Crystal; Space group; Theory; Remark; Result
K40Cu7SbO16Se8; Fmm2; HSEsol; -; unit cell volume (Z = 4) 7667 Å³
NbNi4; R-3m; HSE; doubtful: the cell isn't fully relaxed; unit cell volume (hexagonal axes, 15 atoms) 190.2 Å³
SnO2 (tin(IV) oxide); Fd-3m; rSCAN; -; "unit cell volume (Z = 16) 713.5 Å³; volume per atom 14.86 Å³"
SO2 (sulfurous anhydride); P4_2/mnm; rev-vdW-DF2; -; unit cell volume (6 atoms) 62.45 Å³